HSE gives trigonal BaSiTeO6 in P312 a magnetic moment of 0.00 μB/formula unit.
PBE0 gives orthorhombic LuCoC2 in Amm2 a magnetic moment of 0.00 μB/formula unit.
r²SCAN predicts that CeCdN2 in R-3m has a magnetic moment of 0.00 μB/formula unit.
r²SCAN gives RbMnGaF6 in Pnma a magnetic moment of 0.00 μB/formula unit.
r²SCAN gives tetragonal PdPb7Bi2 in I-4 a magnetic moment of 0.00 μB/formula unit.
r²SCAN predicts that TiCuSi in Pnma has a magnetic moment of 0.00 μB/formula unit.
GGA-PBE predicts that Pb2ZrRuO6 in R3m (remark: another spin order may be lower) has a magnetic moment of 2.0 μB/formula unit.
HSEsol predicts that cubic AcB3C3 in Pm-3n has a magnetic moment of 0.00 μB/formula unit.
GGA-PBEsol predicts that hexagonal HfZrFe4 in P-6m2 (remark: another spin order may be lower) has a magnetic moment of 5.55 μB/formula unit.
r²SCAN predicts that tetragonal Mn5GeB2 in I4/mcm has a magnetic moment of 10.68 μB/formula unit.
r2SCAN+rVV10 gives tetragonal Cs3Sn2Br7 in I4/mmm a magnetic moment of 0.00 μB/formula unit.
r2SCAN+D3 predicts that tetragonal SrIrN in P4/mmm has a magnetic moment of 0.00 μB/formula unit.
GGA-PBE predicts that monoclinic antimony trioxide in C2/m has a magnetic moment of 0.00 μB/formula unit.
PBEsol+SOC gives LaNd2SnO in P4/mmm (remark: doubtful: the cells may be in different spin or electronic states, so their differences needn't come from the stated change; another spin order may be lower) a magnetic moment of 7.83 μB/formula unit.
GGA-PBEsol predicts that cubic Ag2CoSn in F-43m (remark: another spin order may be lower) has a magnetic moment of 0.88 μB/formula unit.
r²SCAN gives triclinic BiMn3O6 in P-1 a magnetic moment of 0.00 μB/formula unit.
r2SCAN+rVV10 predicts that MnFePd3Ni3 in Pmmm (remark: another spin order may be lower) has a magnetic moment of 10.40 μB/formula unit.
r2SCANh predicts that rhombohedral Sc24In7SbS48 in R3 has a magnetic moment of 0.00 μB/formula unit.
TM predicts that orthorhombic TiAg in Pmma (remark: another spin order may be lower) has a magnetic moment of 1.06 μB/formula unit.
r²SCAN predicts that monoclinic Pb2ScRuO6 in C2/m has a magnetic moment of 0.00 μB/formula unit.
r²SCAN predicts that monoclinic Ca4SiO2 in P2/m (remark: the magnetic order is undecided) has a magnetic moment of 0.20 μB/formula unit.
GGA-PBEsol gives tetragonal La2RuScO6 in P4/mmm (remark: doubtful) a magnetic moment of 0.39 μB/formula unit.
r²SCAN predicts that orthorhombic SrCa2CdO4 in Cmmm has a magnetic moment of 0.00 μB/formula unit.
r²SCAN predicts that rhombohedral Co3Ga4 in R-3m has a magnetic moment of 0.00 μB/formula unit.
r²SCAN predicts that tetragonal SrRh4As2 in P4_2/mnm has a magnetic moment of 0.00 μB/formula unit.
r²SCAN predicts that trigonal K2LiCrH6 in P-3m1 has a magnetic moment of 0.00 μB/formula unit.
r²SCAN gives orthorhombic Mn5Fe in Cmmm a magnetic moment of 0.00 μB/formula unit.
r²SCAN gives tetragonal CaZn2 in I4_1/amd a magnetic moment of 0.00 μB/formula unit.
r²SCAN gives tetragonal Ag(BF4)F in P4/n a magnetic moment of 0.00 μB/formula unit.
r2SCAN+rVV10 gives CdI2-type rhodium ditelluride a magnetic moment of 0.00 μB/formula unit.
r2SCAN+U predicts that tavorite-type Fe(SO4)(OH) in C2/c has a magnetic moment of 0.00 μB/formula unit.
GGA-PBE gives tetragonal CaAu2O4 in I4_1/a a magnetic moment of 0.00 μB/formula unit.